{"formula": "rhombohedral Li₄VCl₆F", "sg": "#160", "xc": "r2SCAN+U shifted to the HSE06 gap", "refractive index perpendicular to the c axis at 589 nm": 1.68, "refractive index for 589 nm light polarised parallel to the c-axis": 1.67}
{"formula": "monoclinic ScAlHf₃MoN₆", "sg": "#5", "xc": "r2SCAN meta-GGA", "volumetric mass density [g/cc]": 10.10, "formation energy with respect to competing phases [meV atom⁻¹]": 126, "atomization energy per atom [eV atom⁻¹]": 6.70, "total density of states (TDOS) at E_F [per eV per atom]": 0.02}
{"formula": "amorphous As16Te84", "xc": "r2SCAN with HSE06's shift", "n(1550 nm)": 4.672}
{"formula": "monoclinic lanthanum platinum germanide LaPtGe₃", "sg": "#10", "xc": "r2SCAN meta-GGA", "optical dielectric constant (real part, 633 nm)": 4.5, "imaginary part of the dielectric function at 633 nm": 18}
{"formula": "orthorhombic YTeS", "sg": "#71", "xc": "r2SCAN+rVV10", "mean net atomic charge of Y from Bader analysis [e]": 1.96, "mean net atomic charge of Te from Bader analysis [e]": -0.63, "mean net atomic charge of S from Bader analysis [e]": -1.34}
{"formula": "FeAl2B2", "sg": "P4/mbm", "xc": "r2SCAN meta-GGA", "wavenumber shift per unit pressure of the highest-lying mode [cm-1/GPa]": 4.0, "−∂ln ν/∂ln V for the topmost phonon mode": 0.91, "lowest mode Grüneisen parameter γ_i, excluding modes below 50 cm-1": 0.91, "bulk modulus B [GPa]": 194}
{"formula": "Rb2KInF6", "sg": "P21/c", "xc": "r2SCAN meta-GGA", "DOS effective mass m_d* of the conduction band [m_0]": 0.58, "CB effective density of states at 300 K [cm^-3]": 1.1e+19, "ΔE to next CB [eV]": 1.23, "effective mass of a hole (m*_h) [m_0]": 7.9, "density of states effective mass of holes [m_0]": 19, "effective DOS N_v (T = 300 K) [cm^-3]": 2.1e+21}
{"formula": "tetragonal Sc₅RhAl₄ intermetallic", "sg": "#123", "xc": "r2SCAN meta-GGA", "ρλ product along the least favorable axis [×10⁻¹⁶ Ω m²]": 33.7}
{"formula": "tetragonal NaCuHgSnSe₄", "sg": "#82", "case": "biaxially strained by -1.2% in the (110) plane", "xc": "DFT (PBEsol)", "lowest optical-branch frequency at the BZ center (negative for an imaginary mode) [cm⁻¹]": 28.44}
{"formula": "cubic magnesium tin oxide Mg₆SnO₈", "sg": "#225", "case": "N-on-O substitution, Wyckoff 24e, x = 0.24, y = 0, z = 0", "xc": "r2SCAN with HSE06 band edges", "remark": "The perfect crystal gains by a distortion that a defect or a carrier set off in another calculation, so it is probably unstable at 0 K, and these numbers are for the undistorted form", "ZPL energy for electron capture by the 0 charge state [eV]": 3.10}
{"formula": "monoclinic Co(NO₃)₂·2H₂O", "sg": "#14", "xc": "r2SCAN+U+rVV10", "magnetic moment per atom [Bohr magnetons per atom]": 0.0}
{"formula": "orthorhombic yttrium nickel germanide YNiGe₂", "sg": "#63", "xc": "r2SCAN meta-GGA", "mean onsite force constant of the yttrium atoms [N/m]": 90, "mean onsite force constant of the nickel atoms [N/m]": 151, "mean onsite force constant of the germanium atoms [N/m]": 140}
{"formula": "GaInAs2", "sg": "Pmc21", "case": "(110) surface, 7.2 Å film", "xc": "r2SCAN meta-GGA", "conduction band minimum below the vacuum level [eV]": 3.9}
{"formula": "LaTiOSe2", "sg": "C2/m", "xc": "r2SCAN meta-GGA", "bulk elastic modulus [GPa]": 93}
{"formula": "RbKUBr6", "sg": "P-31c", "xc": "HSE06 hybrid DFT", "calculated smallest direct gap [eV]": 3.18}
{"formula": "orthorhombic silver bismuth manganese sulfide Ag₂BiMnS₄", "sg": "#31", "xc": "r2SCAN meta-GGA", "single-crystal elastic constant C44 [GPa]": 6.4, "single-crystal elastic constant C55 [GPa]": 7.2, "single-crystal elastic constant C66 [GPa]": 7.5}
{"formula": "tetragonal vanadium tungsten silicide V₅WSi₂", "sg": "#115", "xc": "isotropic Eliashberg theory in PBEsol", "T_c (isotropic Migdal–Eliashberg) [K]": 23.4}
{"formula": "rhombohedral LaScAu₄Zn₂ intermetallic", "sg": "#166", "xc": "r2SCAN meta-GGA", "small-sphere absorption in water over the 400–700 nm range [μm²/μm³]": 25, "small-sphere absorption in water over the 700–1350 nm range [μm²/μm³]": 3.9}
{"formula": "monoclinic AuSO₄", "sg": "#15", "xc": "r2SCAN meta-GGA", "mean net atomic charge of Au from Bader analysis [e]": 1.11, "mean net atomic charge of S from Bader analysis [e]": 4.04, "mean net atomic charge of O from Bader analysis [e]": -1.29}
{"formula": "BaWO4", "sg": "P21/c", "case": "holes", "xc": "HSE06+SOC", "remark": "The holes are so heavy that they may hop rather than move in bands, which the calculation assumes", "S (600 K, doping 1e+18 cm⁻³) [uV/K]": 760, "S (600 K, doping 1e+19 cm⁻³) [uV/K]": 562, "S (600 K, doping 1e+20 cm⁻³) [uV/K]": 364, "S (600 K, doping 1e+21 cm⁻³) [uV/K]": 174}
{"formula": "orthorhombic SrFeGa₄ intermetallic", "sg": "#51", "xc": "r2SCAN meta-GGA", "Fe–Ga nearest-neighbor distance [Å]": 2.35, "Sr–Ga nearest-neighbor distance [Å]": 3.17}
{"formula": "tetragonal Y₂VPO₈", "sg": "#119", "xc": "DFT (PBEsol)", "polycrystalline shear wave velocity [km/s]": 3.623, "Θ_D (elastic) [K]": 520.2}
{"formula": "BN", "sg": "P63/mmc", "case": "Co migration by the interstitial mechanism, hexagonal, charge +1, unpaired electrons: 2", "xc": "r2SCAN meta-GGA", "E_mig within the (0 0 1) plane [eV]": 0.76}
{"formula": "monoclinic Ta₄Te₅Se", "sg": "#6", "xc": "DFT (PBEsol)", "volume per atom [Å³ per atom]": 23}
{"formula": "tetragonal tantalum boride Ta₃B₂", "sg": "#127", "case": "under uniaxial strain of +1.5% in the [100] direction", "xc": "DFT (PBEsol)", "mean density of states in a window of roughly ±0.2 eV centred on E_F [states/eV per atom]": 0.274, "elastic strain energy [meV atom⁻¹]": 3.970, "uniaxial stress σ (positive in tension) [GPa]": 7.173}
{"formula": "cubic NiPtCuSn intermetallic", "sg": "#216", "xc": "r2SCAN meta-GGA", "small-sphere absorption in water over the 400–700 nm range [μm²/μm³]": 24, "small-sphere absorption in water over the 700–1350 nm range [μm²/μm³]": 7.3}
{"formula": "tetragonal YScNi₂ intermetallic", "sg": "#123", "xc": "r2SCAN meta-GGA", "reflectance at 450 nm [%]": 42, "reflectance at 550 nm [%]": 40, "reflectance at 633 nm [%]": 44, "reflectance at 650 nm [%]": 46}
{"formula": "hexagonal In₄Se₃S", "sg": "#186", "xc": "r2SCAN meta-GGA", "n (E ⊥ c)": 2.665, "index of refraction for c-polarized light": 2.569}
{"formula": "InGaZnO4", "sg": "P2/m", "case": "vacancy of Zn next to a vacancy of Zn, an ordered alloy", "xc": "HSE06 hybrid DFT", "remark": "v_Zn–v_Zn(0) can rearrange into a lower defect; v_Zn–v_Zn can rearrange into a lower defect", "E_bind (Fermi energy at mid-gap, isolated defects minus complex) [eV]": 0.64}
{"formula": "tetragonal zinc tungsten nitride Zn₃WN₄", "sg": "#121", "xc": "r2SCAN meta-GGA", "mean net atomic charge of Zn from Bader analysis [e]": 1.15, "mean net atomic charge of W from Bader analysis [e]": 2.48, "mean net atomic charge of N from Bader analysis [e]": -1.49}
{"formula": "monoclinic barium uranium magnesium arsenide Ba₂UMg₂As₄", "sg": "#12", "xc": "r2SCAN+rVV10", "volume per atom [Å³ per atom]": 27}
{"formula": "orthorhombic BaPt₅Sn₂ intermetallic", "sg": "#71", "xc": "r2SCAN meta-GGA", "Pt–Sn nearest-neighbor distance [Å]": 2.62, "Ba–Pt nearest-neighbor distance [Å]": 3.42}